r²SCAN gives tetragonal SrNiSn$_{3}$ [I4mm, tetragonal] an electron-phonon coupling parameter λ$_{ep}$ of 0.33, a percentage of the electron-phonon coupling constant λ from the three lowest branches of 28 %, a superconducting transition temperature of 0.00 K, a superconducting Tc from anisotropic theory of 0.00 K, a phonon-enhanced Sommerfeld coefficient of 5.6 mJ/(K² mol of formula units) and an electronic density of states N(E$_{F}$) for both spin directions of 0.35 per eV per atom. In experiments on SrNiSn3 (I4mm), the superconducting temperature is 5 K.
r²SCAN gives tetragonal CaRu$_{2}$Ge$_{2}$ [I4/mmm, tetragonal] an electron-phonon coupling parameter λ$_{ep}$ of 0.20, a percentage of the electron-phonon coupling constant λ from the three lowest branches of 47 %, a superconducting transition temperature of 0.00 K, a superconducting Tc from anisotropic theory of 0.00 K, a phonon-enhanced Sommerfeld coefficient of 4.7 mJ/(K² mol of formula units) and an electronic density of states N(E$_{F}$) for both spin directions of 0.33 per eV per atom.
r²SCAN predicts that tetragonal LiCu$_{2}$P$_{2}$ [I4/mmm, tetragonal] has an electron-phonon coupling parameter λ$_{ep}$ of 0.22, a percentage of the electron-phonon coupling constant λ from the three lowest branches of 33 %, a superconducting transition temperature of 0.00 K, a superconducting Tc from anisotropic theory of 0.00 K, a phonon-enhanced Sommerfeld coefficient of 2.7 mJ/(K² mol of formula units) and an electronic density of states N(E$_{F}$) for both spin directions of 0.18 per eV per atom.
r²SCAN gives φ-AgIn$_{2}$ an electron-phonon coupling parameter λ$_{ep}$ of 0.80, a percentage of the electron-phonon coupling constant λ from the three lowest branches of 32 %, a superconducting transition temperature of 2.8 K, a superconducting Tc from anisotropic theory of 2.9 K, a McMillan T$_{c}$ of 3.0 K and an Allen-Dynes superconducting critical temperature of 3.1 K. When AgIn2 (I4/mcm) is measured, the superconducting temperature is 2.4 K (C16, approximate value).
r²SCAN gives tetragonal Ca$_{2}$YAg$_{3}$ [P4/mmm, tetragonal] an electron-phonon coupling parameter λ$_{ep}$ of 0.36, a percentage of the electron-phonon coupling constant λ from the three lowest branches of 30 %, a superconducting transition temperature of 0.00 K, a superconducting Tc from anisotropic theory of 0.00 K, a phonon-enhanced Sommerfeld coefficient of 14 mJ/(K² mol of formula units) and an electronic density of states N(E$_{F}$) for both spin directions of 0.74 per eV per atom.
r²SCAN predicts that rhombohedral Ta$_{3}$C$_{2}$ [R-3m, rhombohedral] has an electron-phonon coupling parameter λ$_{ep}$ of 0.38, a percentage of the electron-phonon coupling constant λ from the three lowest branches of 28 %, a superconducting transition temperature of 0.28 K, a superconducting Tc from anisotropic theory of 0.27 K, a McMillan T$_{c}$ of 0.35 K and an Allen-Dynes superconducting critical temperature of 0.35 K.
GGA-PBEsol predicts that Ta3Si [P42/n] has an electron-phonon coupling parameter λ$_{ep}$ of 0.35, a percentage of the electron-phonon coupling constant λ from the three lowest branches of 8 %, a superconducting transition temperature of 0.00 K, a superconducting Tc from anisotropic theory of 0.11 K, a phonon-enhanced Sommerfeld coefficient of 7.1 mJ/(K² mol of formula units) and an electronic density of states N(E$_{F}$) for both spin directions of 0.55 per eV per atom. As measured, Ta3Si (A15, Pm-3n) has a superconducting temperature of 8.6 K (made by explosive compression).
PBEsol + SOC predicts that BaMg2Au2 [I4/mmm] has an electron-phonon coupling parameter λ$_{ep}$ of 0.31, a percentage of the electron-phonon coupling constant λ from the three lowest branches of 40 %, a superconducting transition temperature of 0.00 K, a superconducting Tc from anisotropic theory of 0.00 K, a phonon-enhanced Sommerfeld coefficient of 7.6 mJ/(K² mol of formula units) and an electronic density of states N(E$_{F}$) for both spin directions of 0.49 per eV per atom.
r²SCAN gives orthorhombic La$_{2}$Rh$_{2}$Au [Cmmm, orthorhombic] an electron-phonon coupling parameter λ$_{ep}$ of 0.66, a percentage of the electron-phonon coupling constant λ from the three lowest branches of 47 %, a superconducting transition temperature of 1.6 K, a superconducting Tc from anisotropic theory of 2.3 K, a McMillan T$_{c}$ of 1.8 K and an Allen-Dynes superconducting critical temperature of 1.8 K.
r²SCAN gives TaMoC [P4/nmm] an electron-phonon coupling parameter λ$_{ep}$ of 1.17, a percentage of the electron-phonon coupling constant λ from the three lowest branches of 49 %, a superconducting transition temperature of 16 K, a superconducting Tc from anisotropic theory of 18 K, a McMillan T$_{c}$ of 17 K and an Allen-Dynes superconducting critical temperature of 18 K.
r²SCAN gives cubic CuInSn [F-43m, cubic] an electron-phonon coupling parameter λ$_{ep}$ of 0.41, a percentage of the electron-phonon coupling constant λ from the three lowest branches of 43 %, a superconducting transition temperature of 0.24 K, a superconducting Tc from anisotropic theory of 0.28 K, a McMillan T$_{c}$ of 0.28 K and an Allen-Dynes superconducting critical temperature of 0.29 K.
r²SCAN predicts that Nb$_{2}$InC MAX phase has an electron-phonon coupling parameter λ$_{ep}$ of 0.39, a percentage of the electron-phonon coupling constant λ from the three lowest branches of 10 %, a superconducting transition temperature of 0.33 K, a superconducting Tc from anisotropic theory of 0.37 K, a McMillan T$_{c}$ of 0.37 K and an Allen-Dynes superconducting critical temperature of 0.38 K. In experiments on Nb2InC (P63/mmc), the superconducting temperature is 7.5 K.
r²SCAN predicts that CuAl2-type Ta$_{2}$Ni [I4/mcm, tetragonal] has an electron-phonon coupling parameter λ$_{ep}$ of 0.55, a percentage of the electron-phonon coupling constant λ from the three lowest branches of 32 %, a superconducting transition temperature of 1.6 K, a superconducting Tc from anisotropic theory of 1.8 K, a McMillan T$_{c}$ of 1.8 K and an Allen-Dynes superconducting critical temperature of 1.9 K. As measured, it has a superconducting temperature of 0.9 K (C16).
r²SCAN gives hexagonal HfMoP [P-62m, hexagonal] an electron-phonon coupling parameter λ$_{ep}$ of 0.27, a percentage of the electron-phonon coupling constant λ from the three lowest branches of 16 %, a superconducting transition temperature of 0.00 K, a superconducting Tc from anisotropic theory of 0.00 K, a phonon-enhanced Sommerfeld coefficient of 2.9 mJ/(K² mol of formula units) and an electronic density of states N(E$_{F}$) for both spin directions of 0.33 per eV per atom.
PBEsol + SOC predicts that ε-TaN [P-62m, hexagonal] has an electron-phonon coupling parameter λ$_{ep}$ of 0.12, a percentage of the electron-phonon coupling constant λ from the three lowest branches of 26 %, a superconducting transition temperature of 0.00 K, a superconducting Tc from anisotropic theory of 0.00 K, a phonon-enhanced Sommerfeld coefficient of 0.48 mJ/(K² mol of formula units) and an electronic density of states N(E$_{F}$) for both spin directions of 0.09 per eV per atom. When it is measured, the superconducting temperature is 1.8 K (ε, hexagonal).
r²SCAN predicts that tetragonal La$_{2}$NiGa$_{10}$ [I4/mmm, tetragonal] has an electron-phonon coupling parameter λ$_{ep}$ of 0.27, a percentage of the electron-phonon coupling constant λ from the three lowest branches of 17 %, a superconducting transition temperature of 0.00 K, a superconducting Tc from anisotropic theory of 0.00 K, a phonon-enhanced Sommerfeld coefficient of 8.3 mJ/(K² mol of formula units) and an electronic density of states N(E$_{F}$) for both spin directions of 0.21 per eV per atom.